First-principles data

Formula & Symmetry & System & Theory & Result \\
\hline
Cu2InAlSe4 & I-4 & - & r2SCAN & C$_{11}$ 88.1 GPa; C$_{12}$ 54.2 GPa; C$_{13}$ 55.7 GPa; C$_{33}$ 88.4 GPa; C$_{44}$ 37.2 GPa; C$_{66}$ 36.6 GPa \\
Mo$_3$Si$_4$O$_8$S$_6$ & P-62m, #189 & - & r2SCAN+rVV10 & theoretical lowest direct bandgap 2.11 eV \\
SrAg$_2$GeS$_2$Se$_2$ & P1, #1 & -2% biaxial strain in the (010) plane & r2SCAN & strain energy 3.628 meV atom⁻¹; average in-plane normal stress (+ tensile, − compressive) -1.150 GPa \\
NiTi$_2$S$_4$ & Cm, #8 & - & r2SCAN & ρλ product along the least favorable axis 427 ×10⁻¹⁶ Ω m² \\
Nd$_2$MnGa$_6$(311) slab & Fm-3m, #225 & - & r2SCAN & E$_{surf}$ 1.27 J m⁻² \\
La$_3$AsS$_5$Br$_2$ & Cc, #9 & - & r2SCAN+rVV10 & first-neighbor distance r(As–S) 2.26 angstrom; first-neighbor distance r(La–S) 2.82 angstrom; first-neighbor distance r(La–Br) 3.04 angstrom \\
Nb3FeB7 & Cmcm & - & r2SCAN & CIE L* 81; CIELAB a* (+ red, − green) 1; yellowness (b*) 5; CIELAB chroma C* 5 \\
AsNO & I2$_1$2$_1$2$_1$, #24 & on the lattice of PNO & r2SCAN & theoretical energy band gap 3.10 eV \\